Q: What does r²SCAN give for La3YO (space group Pm-3m)?
A: The spread of the superconducting gap over the Fermi surface in r2SCAN, with any correction for spin-orbit coupling is 50 %, the London penetration depth without defects in r2SCAN, with any correction for spin-orbit coupling is 61 nm, the coherence length without defects in r2SCAN, with any correction for spin-orbit coupling is 390 nm, the product of λ and the phonons' mean square energy in r2SCAN, with any correction for spin-orbit coupling is 82 meV² and the logarithmic mean energy of the phonons that couple is 9.9 meV.